Simulation summary

Crystal & Symmetry & Method & Volume of the conventional unit cell [Å³] & Number of formula units Z & Volume per atom [Å³] \\
\hline
CsGa3F9 & P6/mmm & r2SCAN & 188.9 & 1 & 14.53 \\